* AgPt₄Ca₅ in P4/mmm: r²SCAN N(EF) 0.18 per eV per atom
* HfInNiTe₃ in P2₁/m: r²SCAN+rVV10 N(EF) 0.43 per eV per atom
* Ga₄Cu₄Sc₃ in Immm: r²SCAN N(EF) 0.65 per eV per atom
* Ba8IrIn2 in C2/m: r²SCAN N(EF) 0.74 per eV per atom
* Hf2PtCu3 in P4mm: r²SCAN N(EF) 0.31 per eV per atom
* AlW₄V in C2/m: r²SCAN N(EF) 0.42 per eV per atom
* Pd₂BiSe₃ in P3̄m1: r²SCAN N(EF) 0.46 per eV per atom
* Cr₂MgB₆ in Immm: r²SCAN N(EF) 0.37 per eV per atom
* IrRh₅Fe₆ in Immm: r²SCAN N(EF) 0.84 per eV per atom
* AlNi₄Zr in F4̄3m: r²SCAN N(EF) 0.79 per eV per atom
* ZnCu₂Y₃ in P4/mmm: r²SCAN N(EF) 0.60 per eV per atom
* Ca3Ir2Zn3 in Cmcm: r²SCAN N(EF) 0.34 per eV per atom
* AlAg₂Ca₂ in Immm: r²SCAN N(EF) 0.39 per eV per atom
* PdNi₃TiZrHfAs₄ in Pm: r²SCAN N(EF) 0.18 per eV per atom
* GaPd₃Sc in Cmcm: r²SCAN N(EF) 0.43 per eV per atom
* CrWNb₂ in P4/mmm: r²SCAN N(EF) 0.74 per eV per atom
* Ni₇Er₃B₂ in P6₃/mmc: r²SCAN N(EF) 0.46 per eV per atom
* YSc4Mg in P4/mmm: r²SCAN N(EF) 0.91 per eV per atom
* V₂CrTe₂Se₄ in Pc: r²SCAN+rVV10 N(EF) 0.23 per eV per atom
* ZnBaAs₂ in Cmcm: r²SCAN+rVV10 N(EF) 0.24 per eV per atom
* BiLa₅S₄ in I4/mmm: r²SCAN+rVV10 N(EF) 0.48 per eV per atom
* Ru₆MnTi₅ in Immm: r²SCAN N(EF) 0.52 per eV per atom
* YHfPt in P4/nmm: r²SCAN N(EF) 0.95 per eV per atom
* Ti2CoIr2AuAl2 in P-4m2: r²SCAN N(EF) 0.52 per eV per atom